Crystal, Symmetry, Method, Remark, Total spin moment per formula unit [μB]
KNaB2S4, C2, r2SCAN+rVV10, -, 0.00
VO, Pmmn, r2SCAN+rVV10, -, 0.00
RuFe3Cd4, P4/mmm, PBEsol+SOC, another spin order may be lower, 8.09
CrPSe4, C2/m, vdW-DF-C09, other calculations of this phase find no net moment, 2.39